{"formula": "Na2S", "sg": "P42/mnm", "xc": "PBEsol+D3(BJ)", "unit cell volume (Z = 2) [Å³]": 156.1}
{"formula": "tetragonal intermetallic Sc4Mg3Zn", "sg": "P4/mmm", "xc": "DFT-PBEsol", "unit cell volume (8 atoms) [Å³]": 171.2, "volume per atom [Å³]": 21.40}